{"compound": "Cs2La2ZnCdSe6", "space_group": "Amm2", "system": "on the lattice of Cs2La2ZnCdTe6", "method": "r2SCAN", "lowest optical phonon at the zone centre (negative if imaginary) [cm⁻¹]": 22.78, "mean electronic relative permittivity": 4.324, "long-wavelength refractive index (mean over directions)": 2.079}
{"compound": "RbFe2F5", "space_group": "Imma, #74", "method": "PBE+U", "energy of formation [eV/atom]": -2.7}
{"compound": "CuPtAsSe2", "space_group": "Cmc21, #36", "method": "r2SCAN", "states at the Fermi level [per eV per atom]": 0.098}
{"compound": "Y2NiPt", "space_group": "Pmc21", "method": "r2SCAN", "plasma frequency [eV]": 3.60, "rms Fermi velocity [×10⁵ m/s]": 3.93, "resistivity times mean free path [×10⁻¹⁶ Ω m²]": 15.9, "lowest plasma frequency [eV]": 2.77, "highest plasma frequency [eV]": 4.00, "resistivity times mean free path along best axis [×10⁻¹⁶ Ω m²]": 13.4}